{"compound": "SnSi4Ge4C", "space_group": "Cm, No. 8", "method": "PBE", "unit cell volume [Å³]": 404.2, "number of formula units Z": 2}